DFT results

At the isotropic Eliashberg theory in r2SCAN level, HfZrN2 (P63/mmc) shows a superconducting temperature by isotropic Eliashberg theory of 0.0 K. According to isotropic Eliashberg theory in r2SCAN, Ti3GeN2 (P63/mmc) has a superconducting temperature by isotropic Eliashberg theory of 3.1 K.